Calculated properties

When KBi2VO6 in Cc is calculated with r²SCAN+rVV10, harmonic, at constant volume, the harmonic heat capacity CV at 298 K (r2SCAN) is 201 J/(mol K).
We ran r²SCAN on Co2 Ga1 La5 in I4/mcm and found that its convex hull distance ΔE_hull is 75 meV per atom, its cohesive energy per atom is 4.15 eV per atom, its density of states at the Fermi energy is 0.73 per eV per atom, its γ_band is 13.76 mJ/(mol K²) and its mass density is 6.84 g/cc.
We ran r²SCAN on GdBCO (Ba2GdCu3O7) and found that its convex hull distance ΔE_hull is 6 meV per atom, its cohesive energy per atom is 5.08 eV per atom, its density of states at the Fermi energy is 0.20 per eV per atom, its γ_band is 6.2 mJ/(mol K²) and its mass density is 7.02 g/cc.
We ran r²SCAN+rVV10 on amorphous Ga48In28Sn24 oxide (remark: a learned potential made the glass) and found that its vibrational contribution to the entropy at 300 K is 2.41 k_B per atom and its ZPVE is 67.8 meV per atom.
When Al1 Co1 Cu1 Ir1(110) in F-43m (8.2 Å thick) is calculated with PBEsol+DMFT, the coefficient of the T-linear term in the electronic heat capacity is 15.596 mJ/(mol K²).
We ran r²SCAN on Ni5 Te1 in C2/m and found that its convex hull distance ΔE_hull is 156 meV per atom, its cohesive energy per atom is 4.17 eV per atom, its density of states at the Fermi energy is 0.93 per eV per atom, its γ_band is 13.14 mJ/(mol K²), its mass density is 9.77 g/cc and its ΔEf with SOC is 0.094 eV per atom.
When Mn8 Si1 in I4/mmm is calculated with PBEsol+DMFT, the coefficient of the T-linear term in the electronic heat capacity is 50.787 mJ/(mol K²).
When Dy1 Li1 O12 P4 in C2/c is calculated with r²SCAN, the constant-volume heat capacity at 50 K is 41 J/(mol K), the constant-volume heat capacity at 100 K is 108 J/(mol K), the constant-volume heat capacity at 200 K is 212 J/(mol K), the constant-volume heat capacity at 298 K is 279 J/(mol K), the constant-volume heat capacity at 600 K is 380 J/(mol K) and the constant-volume heat capacity at 1000 K is 419 J/(mol K).
We ran r²SCAN on Zr2RuPdSb2 in I-42d and found that its vibrational entropy at 50 K is 15.6 J/(mol K), its vibrational entropy at 100 K is 62.4 J/(mol K), its vibrational entropy at 200 K is 144.0 J/(mol K), its vibrational entropy at 298 K is 199.2 J/(mol K), its vibrational entropy at 600 K is 300.6 J/(mol K) and its vibrational entropy at 1000 K is 376.8 J/(mol K).
We ran r²SCAN+U on Ba1 F5 Mn1 in P212121 and found that its constant-volume heat capacity at 50 K is 37.8 J/(mol K), its constant-volume heat capacity at 100 K is 82.6 J/(mol K), its constant-volume heat capacity at 200 K is 130.2 J/(mol K), its constant-volume heat capacity at 298 K is 149.8 J/(mol K), its constant-volume heat capacity at 600 K is 167.3 J/(mol K) and its constant-volume heat capacity at 1000 K is 172.2 J/(mol K).
When Mg2 Nb1 Sb3 in Cmcm is calculated with PBEsol+DMFT, the coefficient of the T-linear term in the electronic heat capacity is 6.798 mJ/(mol K²).
When Ga1 Sc1 Se1 Te2 in Pnma is calculated with PET-MAD, harmonic, on a structure that the potential relaxed and DFT didn't, the MLIP ratio of the top to the bottom of the first phonon gap (1 if gapless) is 1.05, the MLIP zero-point energy E_ZPE is 25.4 meV per atom and the vibrational entropy at 298 K from a machine-learning potential is 197.0 J/(mol K).
When Ag1 Al4 Pt2 Ru1 in R-3m is calculated with PBEsol+DMFT, the coefficient of the T-linear term in the electronic heat capacity is 2.800 mJ/(mol K²).
We ran r²SCAN+rVV10 on Rb2MgTe2 in Ibam and found that its constant-volume heat capacity at 50 K is 73.0 J/(mol K), its constant-volume heat capacity at 100 K is 101.0 J/(mol K), its constant-volume heat capacity at 200 K is 117.0 J/(mol K), its constant-volume heat capacity at 298 K is 121.0 J/(mol K), its constant-volume heat capacity at 600 K is 123.5 J/(mol K) and its constant-volume heat capacity at 1000 K is 124.5 J/(mol K).
When Nb4 Ru1 Ti4 in Fmmm is calculated with r²SCAN, the convex hull distance ΔE_hull is 51 meV per atom, the cohesive energy per atom is 5.78 eV per atom, the density of states at the Fermi energy is 1.22 per eV per atom, the γ_band is 25.92 mJ/(mol K²) and the mass density is 7.25 g/cc.
When Ag1 Cr1 Ga2 Rh4 in P4/mmm is calculated with r²SCAN, the convex hull distance ΔE_hull is 73 meV per atom, the cohesive energy per atom is 4.60 eV per atom, the density of states at the Fermi energy is 0.33 per eV per atom, the γ_band is 6.24 mJ/(mol K²) and the mass density is 10.52 g/cc.